DFT results

- CoReO4 (space group Cmmm): HSE06 max abs(m) in Co atomic spheres 2.57 Bohr magnetons, max abs(m) in Re atomic spheres 0.47 Bohr magnetons
- Y2Fe2Rh2IrB4 (space group Fmmm): r2SCAN Vzz(Y) -7.07 ×10²¹ V/m², Y quadrupolar asymmetry parameter ηQ 0.77, Vzz(Rh) 7.32 ×10²¹ V/m², Rh quadrupolar asymmetry parameter ηQ 0.07
- ZnIn2SnAs4 (space group I-42m): HSE06 + SOC thermopower S (undoped, a direction, 300 K) -678 μV K⁻¹, thermopower S (undoped, a direction, 600 K) -331 μV K⁻¹, thermopower S (undoped, a direction, 900 K) -212 μV K⁻¹, undoped thermopower at 300 K with ∇T along c -671 μV K⁻¹, undoped thermopower at 600 K with ∇T along c -324 μV K⁻¹, undoped thermopower at 900 K with ∇T along c -206 μV K⁻¹
- monoclinic SrPt2SnSb (space group P21/m): r2SCAN Pt–Sb nearest-neighbor distance 2.68 Å, Pt–Sn nearest-neighbor distance 2.69 Å, Sr–Pt nearest-neighbor distance 3.14 Å
- La3Pd6Zn2 (space group Im-3m): r2SCAN spontaneous magnetization 0.033 T, spin polarization P at the Fermi energy -13 %
- Y4SnTe4 (space group C2/m): MACE-MPA-0 (machine-learned potential) K0 34 GPa
- monoclinic Cs3U2O6(PO4) (space group C2/c): r2SCAN Vzz(P) 0.71 ×10²¹ V/m², P quadrupolar asymmetry parameter ηQ 0.11
- Y3Rh4Ge4 (space group Immm): r2SCAN avg. Bader charge (Y) 1.79 e, avg. Bader charge (Rh) -0.98 e, avg. Bader charge (Ge) -0.36 e
- amorphous GeSbSe (atomic ratio Ge:Sb:Se = 35:21:44): r²SCAN with HSE06's shift (remark: a learned potential made the glass; this method failed a lab check: Tauc gap, between like materials) calculated Tauc gap energy ET 0.628 eV
- TiMn6Ge6 (space group P6/mmm): r2SCAN Ge 4p PDOS per atom integrated over occupied states 3.0, normalized first moment of the occupied Ge 4p projected density of states about EF -3.76 eV
- monoclinic RbCdPO4 (space group P21/m): r2SCAN Rb phonon band center 82 cm^-1, Cd phonon band center 121 cm^-1, P phonon band center 618 cm^-1, O phonon band center 471 cm^-1
- β′-MoO3 (space group P21/c): r2SCAN shear modulus 42.2 GPa, E 89.5 GPa, Poisson ratio 0.06, mass per unit volume 4.46 g/cm^3, hydrostatic bulk modulus 30.5 GPa, universal anisotropy index A^U 0.91 [measured: MoO3 (Pnma): density 4.69 g/cm³ (298 K)]
- cubic BaSrCaMoO6 (space group F-43m): PBEsol (remark: without LO-TO splitting) ω_max(Γ) 825 cm^-1
- tetragonal NbWMo6 (space group P4/mmm): r2SCAN Drude plasma energy ħΩ_p 6.31 eV, RMS Fermi velocity 7.83 ×10⁵ m/s, ρ0λ product 10.6 ×10⁻¹⁶ Ω m², minimum unscreened plasma frequency 6.30 eV, Drude plasma energy (maximum over directions) 6.32 eV, product of resistivity and electron mean free path along the most favourable axis 10.4 ×10⁻¹⁶ Ω m²
- orthorhombic SrEr2S4 (space group Pnma): r2SCAN (remark: 4f levels left out) energy above hull (E_hull) 0.0 meV/atom, mass per unit volume 5.43 g/cm^3 [measured: density 5.47 g/cm³ (CaFe2O4 type, X-ray density)]
- cubic Rb2HfTeO6 (space group Fm-3m): r2SCAN highest O NQR frequency 2.44 MHz
- tetragonal Au5ZnSb (space group P4/mmm): r2SCAN imaginary part of the interband dielectric function at 3 eV 6.4, imaginary part of the interband dielectric function at 5 eV 4.9
- orthorhombic AgTaO3 (space group Pnma): r2SCAN b-axis hole effective mass 3.3 m₀, c-axis hole effective mass 4.8 m₀, hole mass along the a-axis 5.4 m₀
- rhombohedral BiRhO3 (space group R3c): r2SCAN elastic constant C11 274 GPa, elastic constant C12 168 GPa, elastic constant C13 104 GPa, elastic constant C33 142 GPa, elastic constant C44 87.5 GPa, elastic constant C14 -30.4 GPa
- MgS/Al0.1875Ga0.8125As on GaAs(110): HSE06 + SOC (remark: this method failed a lab check: barrier for electrons) conduction band offset of Al0.1875Ga0.8125As with respect to MgS -0.337 eV
- La2NiAgC (space group P4/mmm): r2SCAN g(EF) 0.82 per eV per atom
- cubic Ba2SrMoO6 (space group Fm-3m): LDA me* 0.73 m₀
- Sc3ZnC (space group Pm-3m): r2SCAN logarithmic volume derivative of the magnetic moment -0.07, hydrostatic bulk modulus 99.5 GPa
- monoclinic ZrNbSe4 (space group P2/m), under uniaxial strain of -3% in the [001] direction: r²SCAN+rVV10 density of states within about 0.2 eV of the Fermi energy 0.419 states/eV per atom, E(ε) − E(0) 8.508 meV/atom, uniaxial stress (tension positive) -3.753 GPa